Task: estimate the DFT (r2SCAN) result for CuPdY (Cmcm).
Answer: bare intraband plasma frequency ħω_p 4.08 eV, lowest unscreened intraband plasma energy over electric-field directions 3.20 eV, energy of the lowest plasmon mode 9.26 eV, Q<sub>LSP</sub> (−ε′/ε″) at 633 nm 0.40, α<sub>s</sub> (opaque sample) 39 % and daylight transmittance of a 10 nm film 36 %

Task: estimate the DFT (r2SCAN) result for Al<sub>9</sub>Pt<sub>2</sub>Y<sub>3</sub> (Immm).
Answer: bare intraband plasma frequency ħω_p 3.81 eV, lowest unscreened intraband plasma energy over electric-field directions 2.67 eV, energy of the lowest plasmon mode 15.18 eV, α<sub>s</sub> (opaque sample) 44 %, daylight transmittance of a 10 nm film 20 % and width of the energy range where the principal components of Re ε differ in sign 0.00 eV

Task: estimate the DFT (r2SCAN) result for AlMo<sub>2</sub>C MAX phase.
Answer: bare intraband plasma frequency ħω_p 4.97 eV, lowest unscreened intraband plasma energy over electric-field directions 3.22 eV, energy of the lowest plasmon mode 23.12 eV, Q<sub>LSP</sub> (−ε′/ε″) at 633 nm 0.09, α<sub>s</sub> (opaque sample) 45 % and daylight transmittance of a 10 nm film 39 %

Q: What does DFT (r2SCAN) give for Mn2Co2RhIrAl2 (P-4m2)?
A: The bare intraband plasma frequency ħω_p is 2.33 eV, the energy of the lowest plasmon mode is 18.12 eV, the α<sub>s</sub> (opaque sample) is 49 %, the daylight transmittance of a 10 nm film is 22 %, the width of the energy range where the principal components of Re ε differ in sign is 0.00 eV and the mean imaginary part of the interband dielectric function from 800 to 2500 nm is 27.

Task: estimate the DFT (r2SCAN) result for Mo<sub>14</sub>VTi (Cmmm).
Answer: bare intraband plasma frequency ħω_p 7.01 eV, lowest unscreened intraband plasma energy over electric-field directions 6.69 eV, energy of the lowest plasmon mode 11.14 eV, Q<sub>LSP</sub> (−ε′/ε″) at 633 nm 0.07, α<sub>s</sub> (opaque sample) 33 % and daylight transmittance of a 10 nm film 14 %

Q: What does DFT (r2SCAN) give for Y<sub>8</sub>C<sub>3</sub>OSe<sub>4</sub> (R-3m)?
A: The bare intraband plasma frequency ħω_p is 3.40 eV, the lowest unscreened intraband plasma energy over electric-field directions is 2.94 eV, the energy of the lowest plasmon mode is 1.25 eV, the width of the transparency window above the plasmon is 0.28 eV, the α<sub>s</sub> (opaque sample) is 66 % and the daylight transmittance of a 10 nm film is 51 %.

Q: What does DFT (r2SCAN) give for AgRh<sub>5</sub>Sc<sub>6</sub> (Immm)?
A: The bare intraband plasma frequency ħω_p is 4.25 eV, the lowest unscreened intraband plasma energy over electric-field directions is 3.50 eV, the energy of the lowest plasmon mode is 11.07 eV, the Q<sub>LSP</sub> (−ε′/ε″) at 633 nm is 0.51, the α<sub>s</sub> (opaque sample) is 40 % and the daylight transmittance of a 10 nm film is 48 %.

Task: estimate the DFT (r2SCAN) result for GaSrBaGe (Amm2).
Answer: bare intraband plasma frequency ħω_p 1.99 eV, lowest unscreened intraband plasma energy over electric-field directions 0.73 eV, energy of the lowest plasmon mode 10.78 eV, α<sub>s</sub> (opaque sample) 57 %, daylight transmittance of a 10 nm film 30 % and width of the energy range where the principal components of Re ε differ in sign 0.18 eV